* Th3GeO8 (I-42m), (100) surface: r²SCAN surface energy 1.22 J/m^2
* Rh2SiBi (Pmc21): r²SCAN formation energy from the elements -0.40 eV atom⁻¹
* Rh5Nb2Zr (No. 55): r²SCAN mean net atomic charge of Zr from Bader analysis 1.65 e, mean net atomic charge of Nb from Bader analysis 1.32 e, mean net atomic charge of Rh from Bader analysis -0.86 e
* 2H-MoS2 (No. 194), S antisite on the Mo site: r2SCAN+rVV10 with HSE06 band edges (remark: The perfect crystal gains by a distortion that a defect or a carrier set off in another calculation, so it is probably unstable at 0 K, and these numbers are for the undistorted form) (−/0) CTL above the VBM 0.81 eV, (−/0) CTL below the CBM 0.63 eV
* InS (No. 58), free carriers (electrons): r2SCAN+SOC S (600 K, doping 1e+18 cm⁻³) -534 uV/K, S (600 K, doping 1e+19 cm⁻³) -337 uV/K, S (600 K, doping 1e+20 cm⁻³) -156 uV/K
* RhErSi (No. 62): r²SCAN plasma energy 3.06 eV, Fermi velocity vF (rms) 4.04 ×10⁵ m/s, ρ0λ product 22.1 ×10⁻¹⁶ Ω m², min. plasma freq. 2.57 eV, maximum plasma energy ħω_p 3.63 eV, ρλ product along the best axis 15.5 ×10⁻¹⁶ Ω m²
* V4CP3 (No. 194): r²SCAN magnetic moment 0.00 μ_B/atom
* SnMgAsP (No. 24): r²SCAN wavenumber of the lowest-lying optical phonon at the Brillouin zone centre (negative if imaginary) 79.15 cm⁻¹, direction-averaged optical dielectric constant 8.886, long-wavelength index of refraction (isotropic average) 2.981